First-principles data

With PBEsol, we obtain for In2O3 [R3m] (remark: doubtful) a mean electronic relative permittivity of 5.416 and a long-wavelength refractive index (mean over directions) of 2.327. Experimentally, In2O3 (Ia-3) has an electronic permittivity of 4.08 (single crystal) and a refractive index of 2.1.
Calculations on F8 Fe2 Mn3 O2 [#113] with a study of an altermagnet's splitting in HSE06 (with r2SCAN's k-mesh correction) (remark: from a coarse k-mesh) yield a mean altermagnetic splitting in HSE06 of 0.195 eV.
Calculations on löllingite (FeAs2) (-1.5% [100] uniaxial strain) with LDA (remark: doubtful: the gap is so narrow that the bands may be inverted) yield a hole mass (harmonic mean over directions) of 1.682 m_e.
Calculations on Be1 Ca2 Pd1 Pt2 [#63] with r2SCAN yield a net moment of 0.00 μB per atom.